{"compound": "intermetallic Cu2Al5", "space_group": "#139", "method": "EAM (force field)", "volume of the conventional unit cell [Å³]": 201.6, "number of atoms in the cell": 14}
{"compound": "alpha-NaFeO2-type KBiS2", "method": "optB88-vdW", "cell volume (hexagonal axes, 12 atoms) [Å³]": 334.3}
{"compound": "Co3Si2Ge2", "space_group": "#8", "method": "DFT-PBEsol", "unit-cell volume [Å³]": 181.2, "number of atoms in the cell": 14}
{"compound": "intermetallic PtNi", "space_group": "#166", "method": "EAM (force field)", "unit cell volume (hexagonal axes) [Å³]": 75.93, "number of atoms in the cell": 6}
{"compound": "Tl2FeFCl3", "space_group": "#71", "method": "DFT-HSE06", "remark": "not the ground state", "cell volume V [Å³]": 351.4, "number of atoms in the cell": 14}
{"compound": "KTlBa5Nb8O26", "space_group": "#12", "method": "DFT-r2SCAN", "cell volume V [Å³]": 1282, "number of atoms in the cell": 82}
{"compound": "LaPtAs (lanthanum platinum arsenide)", "space_group": "#187", "method": "DFT-PBEsol", "cell volume V [Å³]": 65.58, "number of formula units Z": 1}
{"compound": "MgSc2Ni", "space_group": "P4/mmm", "method": "DFT-PBEsol", "conventional cell volume [Å³]": 76.12, "number of atoms in the cell": 4}
{"compound": "intermetallic PtMn", "space_group": "#166", "method": "DFT-HSE06", "remark": "not the ground state; doubtful", "volume of the conventional unit cell (hexagonal axes, Z = 6) [Å³]": 154.4}
{"compound": "K2Sn2S5 (potassium tin sulfide)", "space_group": "#15", "method": "DFT-r2SCAN", "volume of the unit cell (36 atoms) [Å³]": 969.8}
{"compound": "PbGe4Se3Te2", "space_group": "#107", "method": "DFT (LDA)", "unit cell volume [Å³]": 496.0, "number of atoms in the cell": 20}
{"compound": "SnGeSeS", "space_group": "#6", "method": "rVV10", "volume of the unit cell [Å³]": 204.7, "number of atoms in the cell": 8, "volume per atom [Å³]": 25.59}
{"compound": "Ba(O2)2", "space_group": "#15", "method": "DFT-r2SCAN", "cell volume V [Å³]": 289.0, "number of formula units Z": 4}
{"compound": "Ag6AsPS8", "space_group": "#6", "method": "DFT-HSE06", "unit cell volume [Å³]": 360.3, "number of atoms in the cell": 16}
{"compound": "Cu", "space_group": "Im-3m", "method": "TM", "unit cell volume [Å³]": 22.73, "number of atoms in the cell": 2}
{"compound": "orthorhombic LiGaS2", "method": "BEEF-vdW", "volume of the conventional unit cell [Å³]": 330.1, "number of atoms in the cell": 16, "volume per atom [Å³]": 20.63}
{"compound": "SrHfZn4Sb4", "space_group": "P2/m", "method": "MACE-MPA-0 (machine-learned potential)", "remark": "doubtful: it relaxed to a cell whose proportions differ from the given one's by over 8%", "unit-cell volume [Å³]": 245.0, "number of atoms in the cell": 10}
{"compound": "Bi3InO6 (bismuth indium oxide)", "space_group": "#148", "method": "r2SCANh", "unit cell volume (hexagonal axes) [Å³]": 991.2, "number of atoms in the cell": 60}
{"compound": "ZnSe (zinc selenide)", "method": "DFT (LDA)", "unit cell volume (Z = 4) [Å³]": 174.6}
{"compound": "intermetallic CuAg", "space_group": "#51", "method": "DFT-PBEsol", "volume of the unit cell (Z = 2) [Å³]": 56.30}
{"compound": "B2NP", "space_group": "#187", "method": "PBE+D3(BJ)", "volume of the unit cell [Å³]": 48.58, "number of formula units Z": 1}
{"compound": "Zr2SnPtS8", "space_group": "C2/c", "method": "PET-OMat-S (machine-learned potential)", "cell volume V (Z = 4) [Å³]": 1110}
{"compound": "CdSn2Se2Te", "space_group": "C2", "method": "DFT-PBEsol", "unit cell volume [Å³]": 320.0, "number of formula units Z": 2}
{"compound": "Sr2La2Sb3 (strontium lanthanum antimonide)", "space_group": "#199", "method": "DFT-r2SCAN", "unit-cell volume [Å³]": 962.4, "number of formula units Z": 4}